Calculated properties

According to MACE-MPA-0 (machine-learned potential), CaMnTe2 (C2/m) has a conventional cell volume of 231.2 Å³, a number of formula units Z of 2 and a volume per atom of 28.89 Å³.
At the r2SCAN+rVV10 level, TlCu₂SnCl₈ (P-1) shows a cell volume of 305.8 Å³ and a number of formula units Z of 1.
According to r2SCAN, YAuS₂ (R-3m) has a volume of the unit cell (hexagonal axes) of 320.6 Å³, a number of atoms in the cell of 12 and a volume per atom of 26.72 Å³.
According to rVV10, InSbSe3 (P3m1) has a conventional cell volume of 138.6 Å³, a number of formula units Z of 1 and a volume per atom of 27.72 Å³.
At the PBEsol level, Zr₃AuZn₂ (P4mm) shows a unit-cell volume of 111.2 Å³, a number of formula units Z of 1 and a volume per atom of 18.53 Å³.
At the PBEsol level, PbHgSe2 (I-42d) shows a unit cell volume (Z = 4) of 539.4 Å³.
According to PBEsol, WMoVC3 (P-6) has a unit-cell volume (6 atoms) of 58.96 Å³ and a volume per atom of 9.826 Å³.
According to r2SCAN, Lu₅W₂N₅ (I4/mmm) has a volume of the unit cell (24 atoms) of 331.4 Å³.